| Crystal | Symmetry | Theory | Cv (T = 50 K) [J/(mol K)] | Cv (T = 100 K) [J/(mol K)] | Cv (T = 200 K) [J/(mol K)] | Cv (T = 298 K) [J/(mol K)] | Cv (T = 600 K) [J/(mol K)] | Cv (T = 1000 K) [J/(mol K)] |
|---|---|---|---|---|---|---|---|---|
| PdTi2S6 | P-1 | r²SCAN+rVV10 | 36.9 | 97.2 | 170.1 | 196.2 | 216.9 | 221.4 |
| CoSeO₄·H₂O | C2/c, No. 15 | r²SCAN+U | 23.4 | 60.3 | 109.8 | 139.5 | 180.9 | 199.8 |
| Mn₃Ni₅ | Cmmm, No. 65 | r2SCAN meta-GGA | 27.2 | 101.6 | 165.6 | 183.2 | 195.2 | 197.6 |
| FeB-type YNi | - | r2SCAN meta-GGA | 19.2 | 37.6 | 46.2 | 48.2 | 49.4 | 49.8 |